BeSiS3 (P-42m)
functional: DFT (r2SCAN)
lattice thermal conductivity along a at 300 K by the Boltzmann equation in r2SCAN: 11.88 W/(m K)
lattice thermal conductivity along b at 300 K by the Boltzmann equation in r2SCAN: 11.88 W/(m K)
lattice thermal conductivity along c at 300 K by the Boltzmann equation in r2SCAN: 13.15 W/(m K)
free path beyond which half of the heat is carried at 300 K by the Boltzmann equation in r2SCAN: 74.5 nm
mean lattice thermal conductivity with one isotope of each element at 300 K by the Boltzmann equation in r2SCAN: 12.54 W/(m K)
share of the heat-carrying phonons' scattering that is by four-phonon collisions at 300 K by the Boltzmann equation in r2SCAN: 7.9 %

ordered Sn0.5Ge0.5Te (R3m)
functional: r²SCAN+rVV10
lattice thermal conductivity along a at 300 K by the Boltzmann equation in r2SCAN: 4.61 W/(m K)
lattice thermal conductivity along b at 300 K by the Boltzmann equation in r2SCAN: 4.61 W/(m K)
lattice thermal conductivity along c at 300 K by the Boltzmann equation in r2SCAN: 0.62 W/(m K)
free path beyond which half of the heat is carried at 300 K by the Boltzmann equation in r2SCAN: 34.1 nm
mean lattice thermal conductivity with one isotope of each element at 300 K by the Boltzmann equation in r2SCAN: 3.34 W/(m K)
share of the heat-carrying phonons' scattering that is by four-phonon collisions at 300 K by the Boltzmann equation in r2SCAN: 9.0 %